{"compound": "zinc aluminum sulfide", "space_group": "Fd-3m, cubic", "method": "derived from the RPA on formation and cohesion (on PBEsol's orbitals)", "formation energy per sulfur atom in the random phase approximation [eV]": -2.20}